* CdO(100)/BP(110) interface: r²SCAN+rVV10 ideal work of separation (W_sep) 1.61 J m-2, shortest interatomic distance across the interface 1.45 Å
* Ir(111) on Al2O3(11−20) (corundum structure): r²SCAN+rVV10 (remark: this method failed a lab check: a work of adhesion's change between two substrates) separation work 1.38 J m-2, interfacial work of adhesion (bounded above by 2γ of the metal) 1.38 J m-2, equilibrium wetting angle θeq 122 deg
* BaZrN₂(001)/TaRuSb(110) interface: r²SCAN+rVV10 ideal work of separation (W_sep) 1.67 J m-2, shortest interatomic distance across the interface 2.00 Å, interface dipole potential step ΔV -3.69 eV
* CsHgF₃(100)/Mg₂Sn(110) interface, lattice match 2: r²SCAN+rVV10 ideal work of separation (W_sep) 2.85 J m-2, shortest interatomic distance across the interface 1.86 Å, interface dipole potential step ΔV 1.03 eV